We ran GGA-PBEsol on a 2D sheet of NbSe2Cl2 (uniaxial strain ε_yy = -1%, y in-plane and ⊥ shortest lattice vector) and found that its m_e* is 1.45 mₑ.

We ran HSE on MgGeO3 (R32) and found that its m_e* is 0.33 mₑ.

We ran r2SCAN+U on RbFePaO4 (Imma) and found that its m_e* is 8.30 mₑ.

When La3SbO7 (Cmcm) is calculated with r²SCAN, the m_e* is 0.65 mₑ.

When ZnAl2SeS3 (P1) is calculated with r²SCAN, the m_e* is 0.38 mₑ.

We ran r2SCAN+U+rVV10 on Cs3Fe2Cl9 (P63/mmc) and found that its m_e* is 28.00 mₑ.

When Cs2SeI4 (I4/mmm) is calculated with GGA-PBEsol, the m_e* is 0.51 mₑ.

We ran r2SCAN+rVV10 on C10H16N4O8P2 (P-1) and found that its m_e* is 20.00 mₑ.

When Ti11O18 (P1) is calculated with r2SCAN+U, the m_e* is 3.20 mₑ.

We ran r²SCAN on BaTb2PdO5 (P4/mbm) and found that its m_e* is 3.40 mₑ.

When Fr2HBr (R-3m) is calculated with r2SCAN+rVV10, the m_e* is 0.46 mₑ.

We ran r2SCAN+rVV10 on CsSnICl2 (P21/m) and found that its m_e* is 0.37 mₑ.

We ran HSE on Sc4In3N7 (R3m) and found that its m_e* is 0.55 mₑ.

We ran r2SCAN+rVV10 on NaAgSrBr4 (Imma) and found that its m_e* is 0.34 mₑ.

When Cs3NaIrO6 (R-3c) is calculated with r²SCAN, the m_e* is 6.00 mₑ.

When chalcopyrite CdSiAs2 (I-42d) is calculated with HSE12, the m_e* is 0.09 mₑ.